DFT results

triclinic ScMg2In3 in P-1 by r2SCAN meta-GGA -> states at the Fermi level 0.48 per eV per atom
trigonal Cr2SnBi4 in P3m1 by r2SCAN+rVV10 -> density 9.15 g/cm³, energy above competing phases 175 meV/atom, cohesive energy 2.85 eV/atom, states at Fermi level 0.60 per eV per atom